DFT results

| Compound | Space group | Case | Theory | Remark | Result |
|---|---|---|---|---|---|
| Cu2 Ge3 Sr3 | Cmcm | - | optPBE-vdW | - | electronic DOS in a window of about ±0.4 eV centered on the Fermi energy 0.527 states/eV per atom |
| Ge1 S2 Sc3 | Immm | - | r²SCAN+rVV10 | - | bulk modulus B 97 GPa |
| Ba2 Gd1 O4 | I4/mmm | - | r²SCAN | - | E$_f$ -2.89 eV/atom |
| Au1 La2 Ni3 Sb4 | P-4m2 | - | r²SCAN | - | D(E$_F$) with spin-orbit interaction 0.36 per eV per atom |
| Ba4 Ga4 Se12 Sn1 | P-42$_1$c | - | PBEsol | - | E$_f$ -1.18 eV/atom |
| Al1 Cu1 Zn1 | Pnma | - | r²SCAN | - | interband contribution to ε$_2$ at 0.5 eV 64; interband contribution to ε$_2$ at 0.75 eV 34; interband contribution to ε$_2$ at 1 eV 23; interband contribution to ε$_2$ at 1.25 eV 19; interband contribution to ε$_2$ at 1.5 eV 18; interband contribution to ε$_2$ at 2 eV 15 |
| rutile tin(IV) oxide | P4$_2$/mnm | Gd dopant on a Sn site ($\mathrm{Gd_{Sn}}$) | r²SCAN with HSE06 band edges | further charges may be stable | zero-phonon transition energy for electron capture by the q = 0 defect 1.95 eV; relaxation energy for electron capture in charge state 0 1.06 eV; mean phonon energy ħω for electron capture at q = 0 49 meV; lower bound on the Huang–Rhys factor S for electron capture in charge state 0 21.8; classical electron capture barrier for charge state 0 0.19 eV; peak emission energy E$_{em}$ for electron capture at charge 0 (if radiative) 0.89 eV |
| paralaurionite (lead chloride hydroxide) | - | - | r²SCAN and r²SCAN+rVV10 | - | high-frequency dielectric constant 4.32; ionic contribution to the dielectric constant 16.1; refraction index 2.08; double refraction 0.154; optical reflectivity at photon energies below E$_g$ 0.123; electronic polarizability 8.65 Å³ per formula unit |
| InCmCl6 | C2 | - | r²SCAN+rVV10 | - | calculated E$_g$ (with SOC) 3.36 eV |
| Rb6VP4 | P63mc | - | r²SCAN+rVV10 | - | mean net atomic charge of Rb from Bader analysis 0.74 e; mean net atomic charge of V from Bader analysis 1.29 e; mean net atomic charge of P from Bader analysis -1.43 e |
| Cr2 Mo1 O6 V1 | R3 | - | r²SCAN+U | - | average frequency weighted by the Cr partial VDOS 300 cm^-1; average frequency weighted by the V partial VDOS 294 cm^-1; average frequency weighted by the Mo partial VDOS 227 cm^-1; average frequency weighted by the O partial VDOS 468 cm^-1 |
| BaCaTi2O6 | R3 | - | HSE06 | - | E$_f$ -3.21 eV/atom |